Q: What does PET-OMAD-S+D3(BJ) (machine-learned potential) give for monoclinic YHSe2 [P2_1/m]?
A: The modulus of rigidity (Hill average) is 16.25 GPa, the polycrystalline Young's modulus (Hill) is 41.72 GPa and the Poisson's ratio νH in the Hill approximation is 0.283.

Task: estimate the PET-OMAD-S (machine-learned potential) result for orthorhombic intermetallic V2Pd [Cmcm].
Answer: modulus of rigidity (Hill average) 61.94 GPa, polycrystalline Young's modulus (Hill) 168.5 GPa, maximum zone-centre vibrational frequency of the computational cell 281.2 cm^-1, energy per atom referenced to the Fmmm atomic arrangement 16.39 meV per atom, Poisson's ratio νH in the Hill approximation 0.360 and longitudinal sound velocity vl (polycrystalline) 5.737 km/s

Task: estimate the r2SCAN result for Ga6P3AsSb2 [P3m1].
Answer: modulus of rigidity (Hill average) 42.80 GPa, polycrystalline Young's modulus (Hill) 106.2 GPa, second-order elastic constant C11 130.1 GPa, second-order elastic constant C12 42.45 GPa, second-order elastic constant C13 31.03 GPa and second-order elastic constant C33 147.1 GPa

Task: estimate the PET-OMat-S (machine-learned potential) result for cubic iridium palladium silicide (IrPdSi) [F-43m].
Answer: modulus of rigidity (Hill average) 76.37 GPa, polycrystalline Young's modulus (Hill) 203.8 GPa, second-order elastic constant C11 389.6 GPa, second-order elastic constant C12 112.0 GPa, second-order elastic constant C44 50.01 GPa and Poisson's ratio νH in the Hill approximation 0.334